O9 V3 Y2 (P2_1) by r²SCAN+U shifted to the HSE06 gap -> refractive index at 589 nm (along a) 2.87, refractive index at 589 nm (along b) 2.97, refractive index at 589 nm (along c) 3.01
As2 Zn1 (P2_1/c) by DFT-r2SCAN -> bulk over shear modulus 1.74, longitudinal sound speed 4.56 km/s, transverse sound speed 2.60 km/s, mean sound speed 2.89 km/s, Debye temperature 302 K, minimum lattice thermal conductivity 0.67 W/(m K) [expt.: Debye temperature = 234 K (monoclinic)]
MgAg4Al (Amm2) by DFT-r2SCAN -> unscreened plasma energy of free electrons 7.90 eV, least unscreened plasma energy over polarisations 7.46 eV, lowest plasmon 8.07 eV, plasmonic quality −ε1/ε2 at 633 nm 1.1, sunlight absorbed by an opaque piece 20 %, daylight through a 10 nm film 32 %
In2 S1 Se3 Zn1 (P1), point defect Se(S)^{0}, 35-atom cell, μi = μi(pure element) by optB88-vdW (remark: doubtful: it includes the strain energy of another functional's geometry) -> formation energy 0.33 eV
Au1 Nb6 Rh1 (Pm-3) by PET-OMAD-S (machine-learned potential) -> shear modulus (Hill average) 67.56 GPa, Young's modulus (Hill average) 180.3 GPa, highest zone-centre vibration of the computed cell 250.1 cm⁻¹, energy of mixing from Nb3Rh and Nb3Au in the Pm-3n structure 6.340 meV/atom, Poisson's ratio (Hill average) 0.335, longitudinal speed of sound in a polycrystal 5.097 km/s
C24H26N4O14Zn (P-1) by r²SCAN+rVV10 -> mean Bader charge (N) -0.20 e, mean Bader charge (H) 0.28 e, mean Bader charge (Zn) 1.44 e, mean Bader charge (C) 0.23 e, mean Bader charge (O) -0.96 e
Ti6NbMo2 (P-3m1) by DFT-r2SCAN (remark: metallic, and in good metals electrons carry most of the heat) -> bulk over shear modulus 3.75, longitudinal sound speed 5.46 km/s, transverse sound speed 2.42 km/s, mean sound speed 2.73 km/s, Debye temperature 318 K, minimum lattice thermal conductivity 0.88 W/(m K)
YMn3Ni2 (Cmmm) by DFT-r2SCAN -> calculated band gap 0.00 eV
Cl6 Cs1 Mg1 Ru1 (P312) by r²SCAN+rVV10 shifted to the HSE06 gap -> refractive index at long wavelengths 1.75, electronic permittivity 3.07, refractive index at 589 nm 1.82, birefringence at long wavelengths 0.027, birefringence at 589 nm 0.078, onset of direct absorption at 1 per μm 2.20 eV
Cd1 Cu2 Ge1 S3 Se1 (Cm), point defect V(Cu)^{0}, copper-rich environment by DFT-r2SCAN -> formation energy 0.53 eV
K3NaOs2O8 (P-3m1), 189Os Mössbauer spectrum by DFT-r2SCAN -> isomer shift against a source of ¹⁸⁹Ir (Os) -1.54 mm/s
Mo2O2I7Br (P1) by r²SCAN+rVV10 (remark: doubtful: this method may have relaxed the cell to another structure than the given one) -> lowest optical phonon at the zone centre (negative if imaginary) 47.69 cm⁻¹